Computed values

DFT (PBEsol) gives LaRu2GeP (space group I4mm) a volume of the unit cell of 173.9 Å³ and a number of atoms in the cell of 10.